Simulation summary

PBEsol run on CaMg3O8 (space group R-3) finished: volume of the unit cell (hexagonal axes, Z = 3) = 366.8 Å³
r²SCAN run on BaSnSb2O8 (space group P-3m1) finished: volume of the unit cell (12 atoms) = 213.1 Å³
LDA run on SnPt3Ge2 (space group P6/mmm) finished: volume of the unit cell (6 atoms) = 110.1 Å³
r²SCAN run on rock-salt scandium arsenide (space group Fm-3m) finished: volume of the unit cell = 164.3 Å³, number of formula units Z = 4
PET-OMAD-S (machine-learned potential) run on TaWCN (space group P-6m2) finished: volume of the unit cell (Z = 2) = 84.45 Å³, volume per atom = 10.56 Å³
vdW-DF-cx run on RbW2O6 (space group Fm-3m) finished: volume of the unit cell = 473.9 Å³, number of formula units Z = 4
Stillinger-Weber (force field) run on CdZn3S3Te (space group P3m1) finished: volume of the unit cell (8 atoms) = 186.3 Å³
r2SCAN+U+rVV10 run on TiSe2O5 (space group C2/c) finished: volume of the unit cell (32 atoms) = 443.5 Å³, volume per atom = 13.86 Å³